Computed values

[OFR2] Na2SrSiO4 (I-42m): average volume per atom = 13.0 Å^3/atom
[HSE06] Na3SbO3 (I-43m), Ce on Na's site (remark: further charges may be stable): (+2/0) charge transition level above the VBM = 2.36 eV, (+2/0) charge transition level below the CBM = 1.73 eV, (0/-1) charge transition level above the VBM = 3.55 eV, (0/-1) charge transition level below the CBM = 0.53 eV, (-1/-2) charge transition level above the VBM = 3.79 eV, (-1/-2) charge transition level below the CBM = 0.30 eV
[r2SCAN+U] forsterite (Mg2SiO4) (Pnma): static dielectric constant κ = 6.9 [measured: static permittivity 6.3 (forsterite, commercial microwave dielectric ceramic)]
[r2SCAN] tetragonal Sc2ZnGa9 (P4/mmm): mean Bader charge on scandium atoms = 1.42 e, mean Bader charge on zinc atoms = 0.17 e, mean Bader charge on gallium atoms = -0.33 e